| crystal | space group | case | functional | remark | result |
|---|---|---|---|---|---|
| Ag2CdSiTeSe3 | Cm | N on Se's site, site 2a at 0.85 0 0.7, in the growth that favours it most | r²SCAN+rVV10 with HSE06 band edges | - | ΔEf(q = 0) with the Fermi energy at the VBM 3.29 eV; ΔEf(q = -1) with the Fermi energy at the VBM 3.38 eV |
| CaSeO4 | I41/a | Li on Ca's site, in equilibrium with the phases into which the crystal would decompose | r²SCAN with HSE06 band edges | - | ΔEf(q = +1) with the Fermi energy at the VBM 1.63 eV; ΔEf(q = 0) with the Fermi energy at the VBM 2.40 eV; ΔEf(q = -1) with the Fermi energy at the VBM 3.89 eV |
| Ti3GeO8 | No. 21 | V_Ti defect, Wyckoff 4k, (x, y, z) = (0.25, 0.25, 0.75), lowest defect E_f over the allowed chemical potential range | r²SCAN with HSE06 band edges | - | ΔEf(q = +4) with the Fermi energy at the VBM 2.73 eV; ΔEf(q = +1) with the Fermi energy at the VBM 4.80 eV; ΔEf(q = 0) with the Fermi energy at the VBM 5.97 eV; ΔEf(q = -1) with the Fermi energy at the VBM 7.87 eV; ΔEf(q = -2) with the Fermi energy at the VBM 10.29 eV; ΔEf(q = -3) with the Fermi energy at the VBM 11.67 eV |
| BeMgSe2 | No. 122 | H_i defect, under the most favorable growth conditions for the defect | r²SCAN with HSE06 band edges | - | ΔEf(q = +1) with the Fermi energy at the VBM 0.48 eV; ΔEf(q = -1) with the Fermi energy at the VBM 3.84 eV |
| InN | F-43m | interstitial H, in the growth that favours it most | r²SCAN with HSE06 band edges | - | ΔEf(q = +1) with the Fermi energy at the VBM -0.11 eV; ΔEf(q = 0) with the Fermi energy at the VBM 0.35 eV |
| Si2ON2 | Cmc21 | interstitial Cr, in the growth that favours it most | r²SCAN with HSE06 band edges | - | ΔEf(q = +3) with the Fermi energy at the VBM -2.73 eV; ΔEf(q = +2) with the Fermi energy at the VBM -2.79 eV; ΔEf(q = +1) with the Fermi energy at the VBM -0.65 eV; ΔEf(q = 0) with the Fermi energy at the VBM 4.69 eV; ΔEf(q = -1) with the Fermi energy at the VBM 9.60 eV; ΔEf(q = -2) with the Fermi energy at the VBM 15.48 eV |
| Sb8Se3S9 | No. 2 | Se_S defect, 2i site, fractional coordinates 0.06, 0.06, 0.38, growth regime where this defect forms most readily | r²SCAN+rVV10 with HSE06 band edges | - | ΔEf(q = +2) with the Fermi energy at the VBM -0.17 eV; ΔEf(q = 0) with the Fermi energy at the VBM 0.01 eV; ΔEf(q = -1) with the Fermi energy at the VBM 2.02 eV; ΔEf(q = -2) with the Fermi energy at the VBM 2.95 eV |
| Al4CdAs4Se | No. 160 | H_i defect, under the most favorable growth conditions for the defect | r²SCAN with HSE06 band edges | - | ΔEf(q = +1) with the Fermi energy at the VBM 0.70 eV; ΔEf(q = 0) with the Fermi energy at the VBM 2.76 eV; ΔEf(q = -1) with the Fermi energy at the VBM 2.96 eV |
| Sr7Hf(BO3)6 | R-3 | Hf on Sr's site, site 3a at 0 0 0, in the growth that favours it most | r²SCAN with HSE06 band edges | - | ΔEf(q = +2) with the Fermi energy at the VBM -7.06 eV; ΔEf(q = 0) with the Fermi energy at the VBM 3.42 eV |
| Nb2P4O15 | No. 4 | S_O defect, 2a site at x = 0.16, y = 0.21, z = 0.32, growth conditions giving the lowest defect formation energy | r²SCAN with HSE06 band edges | further charges may be stable | ΔEf(q = +4) with the Fermi energy at the VBM -7.58 eV; ΔEf(q = +3) with the Fermi energy at the VBM -6.84 eV; ΔEf(q = +2) with the Fermi energy at the VBM -5.20 eV; ΔEf(q = +1) with the Fermi energy at the VBM -2.25 eV; ΔEf(q = 0) with the Fermi energy at the VBM 0.27 eV |
| ZnCaBaP2 | No. 36 | V_Zn defect, under the most favorable growth conditions for the defect | r²SCAN+rVV10 with HSE06 band edges | further charges may be stable | ΔEf(q = +4) with the Fermi energy at the VBM 1.59 eV; ΔEf(q = +3) with the Fermi energy at the VBM 1.82 eV; ΔEf(q = +2) with the Fermi energy at the VBM 1.96 eV; ΔEf(q = +1) with the Fermi energy at the VBM 2.50 eV; ΔEf(q = -2) with the Fermi energy at the VBM 2.45 eV |
| Zn2MgS3 | No. 44 | Li_Mg defect, under the most favorable growth conditions for the defect | r²SCAN with HSE06 band edges | further charges may be stable | ΔEf(q = +1) with the Fermi energy at the VBM 1.38 eV; ΔEf(q = 0) with the Fermi energy at the VBM 1.14 eV; ΔEf(q = -1) with the Fermi energy at the VBM 1.75 eV |
| BaCu2O2 | I41/amd | Dy on Cu's site, in the growth that favours it most | r²SCAN with HSE06 band edges | further charges may be stable | ΔEf(q = +2) with the Fermi energy at the VBM 0.48 eV; ΔEf(q = +1) with the Fermi energy at the VBM 2.17 eV; ΔEf(q = 0) with the Fermi energy at the VBM 4.23 eV |
| Zn4TeSe3 | No. 215 | V_Se defect, under the most favorable growth conditions for the defect | r²SCAN+rVV10 with HSE06 band edges | - | ΔEf(q = +2) with the Fermi energy at the VBM 0.01 eV; ΔEf(q = +1) with the Fermi energy at the VBM 1.50 eV; ΔEf(q = 0) with the Fermi energy at the VBM 2.05 eV; ΔEf(q = -1) with the Fermi energy at the VBM 3.93 eV; ΔEf(q = -2) with the Fermi energy at the VBM 5.50 eV |
| O3-NaRhO2 | R-3m | Na on Rh's site, in the growth that favours it most | r²SCAN with HSE06 band edges | - | ΔEf(q = -2) with the Fermi energy at the VBM 3.23 eV |
| BaB2Se4 | Cccm | Be on B's site, in the growth that favours it most | r²SCAN+rVV10 with HSE06 band edges | further charges may be stable | ΔEf(q = 0) with the Fermi energy at the VBM 0.94 eV; ΔEf(q = -1) with the Fermi energy at the VBM 1.49 eV |
| Al2Sr3As4 | No. 15 | V_Al defect, under the most favorable growth conditions for the defect | r²SCAN+rVV10 with HSE06 band edges | further charges may be stable | ΔEf(q = +3) with the Fermi energy at the VBM 1.71 eV; ΔEf(q = +2) with the Fermi energy at the VBM 1.87 eV; ΔEf(q = +1) with the Fermi energy at the VBM 1.84 eV; ΔEf(q = 0) with the Fermi energy at the VBM 2.51 eV; ΔEf(q = -1) with the Fermi energy at the VBM 2.78 eV; ΔEf(q = -2) with the Fermi energy at the VBM 3.34 eV |
| Rb3Sb2Br9 | No. 14 | V_Sb defect, position 4e, fractional coordinates 0.32, 0.51, 0.15, with the crystal's decomposition phases as atomic reservoirs | r²SCAN+rVV10 with HSE06 band edges | further charges may be stable | ΔEf(q = -1) with the Fermi energy at the VBM 3.54 eV; ΔEf(q = -2) with the Fermi energy at the VBM 4.25 eV; ΔEf(q = -3) with the Fermi energy at the VBM 5.98 eV |
| chalcopyrite ZnSiP2 | I-42d | Li on Zn's site, in the growth that favours it most | r²SCAN with HSE06 band edges | - | ΔEf(q = 0) with the Fermi energy at the VBM 1.37 eV; ΔEf(q = -1) with the Fermi energy at the VBM 1.41 eV |
| Cu2CdSiTe2S2 | Fmm2 | P on Si's site, in the growth that favours it most | r²SCAN with HSE06 band edges | - | ΔEf(q = +1) with the Fermi energy at the VBM 1.20 eV; ΔEf(q = 0) with the Fermi energy at the VBM 1.96 eV; ΔEf(q = -1) with the Fermi energy at the VBM 2.80 eV |
| beta-Zn2P2O7 | - | S_O defect, 8j site at (0.22, 0.15, 0.22), most favorable growth conditions for the defect | r²SCAN with HSE06 band edges | - | ΔEf(q = +2) with the Fermi energy at the VBM -1.49 eV; ΔEf(q = 0) with the Fermi energy at the VBM 1.36 eV; ΔEf(q = -1) with the Fermi energy at the VBM 7.24 eV; ΔEf(q = -2) with the Fermi energy at the VBM 11.27 eV |
| indium titanate | Pnma | erbium incorporated on the indium sublattice, site 4c at 0.1 0.25 0.08, in the growth that favours it most | r²SCAN with HSE06 band edges | further charges may be stable | ΔEf(q = 0) with the Fermi energy at the VBM 0.20 eV |
| HgBaSe2 | No. 26 | N_Se defect, Wyckoff position 2b at (0.5, 0.02, 0.28), most favourable chemical potential limit for the defect | r²SCAN+rVV10 with HSE06 band edges | - | ΔEf(q = +3) with the Fermi energy at the VBM 4.07 eV; ΔEf(q = +2) with the Fermi energy at the VBM 3.48 eV; ΔEf(q = +1) with the Fermi energy at the VBM 3.83 eV; ΔEf(q = 0) with the Fermi energy at the VBM 4.49 eV; ΔEf(q = -1) with the Fermi energy at the VBM 5.17 eV |
| α-V2O5 | - | Cl_O defect, site 4e, (x, y, z) = (0.25, 0.1, 0.49), μ limit with the lowest defect E_form | r²SCAN+rVV10 with HSE06 band edges | further charges may be stable | ΔEf(q = 0) with the Fermi energy at the VBM 1.75 eV |
| AlYO3 | No. 62 | O_i defect, under the most favorable growth conditions for the defect | r²SCAN with HSE06 band edges | further charges may be stable | ΔEf(q = +1) with the Fermi energy at the VBM 2.74 eV; ΔEf(q = 0) with the Fermi energy at the VBM 3.86 eV; ΔEf(q = -2) with the Fermi energy at the VBM 11.61 eV |
| CdHgO2 | No. 12 | Cd_i defect, at the chemical potentials of the host's decomposition phases | r²SCAN with HSE06 band edges | further charges may be stable; The perfect crystal gains by a distortion that a defect or a carrier set off in the larger supercell, so it is probably unstable at 0 K, and these numbers are for the undistorted form | ΔEf(q = +1) with the Fermi energy at the VBM 1.73 eV |
| AgAuO2 | P21/c | Au on Ag's site, in equilibrium with the phases into which the crystal would decompose | r²SCAN with HSE06 band edges | further charges may be stable | ΔEf(q = 0) with the Fermi energy at the VBM 0.46 eV |
| B6O | R-3m | N on O's site, in the growth that favours it most | r²SCAN with HSE06 band edges | further charges may be stable | ΔEf(q = -1) with the Fermi energy at the VBM 1.68 eV |
| HgRh2Se4 | Fd-3m | interstitial H, in the growth that favours it most | r²SCAN with HSE06 band edges | - | ΔEf(q = +1) with the Fermi energy at the VBM 1.03 eV; ΔEf(q = 0) with the Fermi energy at the VBM 1.97 eV |
| Pb(OH)Cl | C2/m | H vacancy, in the growth that favours it most | r²SCAN+rVV10 with HSE06 band edges | further charges may be stable | ΔEf(q = 0) with the Fermi energy at the VBM 1.32 eV; ΔEf(q = -1) with the Fermi energy at the VBM 2.20 eV |
| monoclinic CaGe2O5 | - | V_Ge defect, site 4e, (x, y, z) = (0, 0.69, 0.25), μ limit with the lowest defect E_form | r²SCAN with HSE06 band edges | - | ΔEf(q = -2) with the Fermi energy at the VBM 10.43 eV; ΔEf(q = -3) with the Fermi energy at the VBM 13.26 eV; ΔEf(q = -4) with the Fermi energy at the VBM 16.54 eV |
| InMg2SbN4 | No. 31 | In_Mg defect, at the chemical potentials of the host's decomposition phases | r²SCAN with HSE06 band edges | further charges may be stable | ΔEf(q = +1) with the Fermi energy at the VBM -1.45 eV |